DFT results

With r2SCAN, we obtain for Fe$_6$CoSi (space group R$\bar{3}$m) a density of 7.64 g/cm³, an energy above competing phases of 22 meV/atom, a cohesive energy of 4.83 eV/atom and a states at Fermi level of 0.48 per eV per atom.

With r2SCAN, we obtain for Co$_4$HfZrGe$_4$ (space group Cmmm) a density of 9.266 g/cm³, a mean distance to the nearest neighbour of 2.414 Å, a lattice constant a of 5.353 Å, a lattice constant b of 9.957 Å, a lattice constant c of 5.353 Å and a mean distance from Zr to its 16 nearest neighbours of 3.033 Å.

With r2SCAN, we obtain for ScWN$_3$ (space group R3c) a density of 7.78 g/cm³ and a cohesive energy of 6.38 eV/atom.

In experiments on PbO (phase not stated), the density is 9.35 g/cm³ and the cohesive energy is 661.5 kJ/mol, or 3.428 eV per atom (standard enthalpy of atomisation at 298 K). With r²SCAN+rVV10, we obtain for PbO (space group Ibam) a density of 9.58 g/cm³, an energy above competing phases of 9 meV/atom and a cohesive energy of 4.24 eV/atom.

Calculations on YMoSbO7 (space group P-3) with r²SCAN+rVV10 yield a density of 4.62 g/cm³, an energy above competing phases of 93 meV/atom and a cohesive energy of 5.67 eV/atom.

With r2SCAN, we obtain for CuBeSi3 (space group P3m1) (no spin) a density of 3.29 g/cm³, a cohesive energy of 4.32 eV/atom and a states at Fermi level of 0.099 per eV per atom.

Calculations on Cu(NH3)Cl (space group I213) with r2SCAN yield a density of 2.64 g/cm³, an energy above competing phases of 36 meV/atom and a cohesive energy of 3.33 eV/atom.

With r²SCAN+rVV10, we obtain for a-ZrO$_2$–SiO$_2$–SrO (60 mol% ZrO$_2$, 27 mol% SiO$_2$, 13 mol% SrO) (remark: a learned potential made the glass) a density of 4.54 g/cm³.

With r2SCAN, we obtain for In$_2$SiO$_4$F$_2$ (space group Pnma) a density of 5.72 g/cm³, an energy above competing phases of 7 meV/atom and a cohesive energy of 5.05 eV/atom.

With r2SCAN, we obtain for Cu2MgGeTe4 (space group I-4) a density of 5.36 g/cm³, an energy above competing phases of 38 meV/atom and a cohesive energy of 3.13 eV/atom.

With r2SCAN, we obtain for SrSc$_3$As$_3$ (space group R3m) a density of 4.37 g/cm³, an energy above competing phases of 131 meV/atom, a cohesive energy of 4.50 eV/atom and a states at Fermi level of 0.69 per eV per atom.

Calculations on FeIr2Co (space group P4/mmm) with PBEsol yield a density of 16.82 g/cm³, a mean distance to the nearest neighbour of 2.574 Å, a lattice constant a of 3.724 Å, a lattice constant c of 3.554 Å and a mean distance from Fe to its 12 nearest neighbours of 2.594 Å.

Calculations on amorphous Zn38Ga37In25 oxide with r²SCAN+rVV10 (remark: a learned potential made the glass) yield a density of 5.714 g/cm³, a Young's modulus of 94.010 GPa, a mean coordination of the cations of 4.614, a mean bond length of 1.997 Å and a formation energy of -1.780 eV/atom.

With r2SCAN, we obtain for Ni3PdSi4 (space group P21/m) a density of 6.48 g/cm³, an energy above competing phases of 32 meV/atom, a cohesive energy of 5.05 eV/atom and a states at Fermi level of 0.27 per eV per atom.

With r²SCAN+U, we obtain for LuCu$_3$O$_4$ (space group Pm$\bar{3}$n) a density of 8.25 g/cm³, an energy above competing phases of 128 meV/atom and a states at Fermi level of 0.22 per eV per atom.

Calculations on YNiGe$_2$ (space group Cmcm) with r2SCAN yield a density of 6.91 g/cm³, an energy above competing phases of -16 meV/atom, a cohesive energy of 4.88 eV/atom and a states at Fermi level of 0.39 per eV per atom.

With r2SCAN, we obtain for Al$_5$PBi$_2$Sb$_2$ (space group I$\bar{4}$m2) a density of 4.834 g/cm³, a mean distance to the nearest neighbour of 2.623 Å, a lattice constant a of 4.318 Å, a lattice constant c of 30.49 Å and a mean distance from the Al site to its 4 nearest neighbours of 2.646 Å.

Calculations on MnGaAl$_2$ (space group I4/mmm) with r2SCAN yield a density of 5.07 g/cm³, an energy above competing phases of 23 meV/atom, a cohesive energy of 3.49 eV/atom and a states at Fermi level of 0.33 per eV per atom.

Calculations on a-Si$_{0.72}$Ca$_{0.28}$O$_{1.01}$N$_{0.47}$ with r²SCAN+rVV10 (remark: a learned potential made the glass) yield a density of 2.75 g/cm³.

Calculations on V$_4$WCr (space group P4/mmm) with r2SCAN yield a density of 9.124 g/cm³, a mean distance to the nearest neighbour of 2.574 Å, a lattice constant a of 2.989 Å, a lattice constant c of 8.956 Å and a mean distance from the V site to its 14 nearest neighbours of 2.761 Å.

With r2SCAN, we obtain for Lu$_2$MoO$_6$ (space group P2/c) a density of 8.43 g/cm³, an energy above competing phases of -29 meV/atom and a cohesive energy of 6.64 eV/atom.

Calculations on PbSi$_6$ (space group P2$_1$/m) with r2SCAN yield a density of 4.00 g/cm³, an energy above competing phases of 30 meV/atom, a cohesive energy of 4.37 eV/atom and a states at Fermi level of 0.09 per eV per atom.

Calculations on Cu$_2$ZnIn$_2$S$_5$ (space group Cm) with r²SCAN+rVV10 yield a density of 4.69 g/cm³, an energy above competing phases of 12 meV/atom and a cohesive energy of 3.75 eV/atom.

Calculations on a-SnO$_2$-In$_2$O$_3$-Ga$_2$O$_3$ (molar ratio 63.9:27.2:8.8) with r²SCAN+rVV10 (remark: a learned potential made the glass) yield a density of 6.59 g/cm³.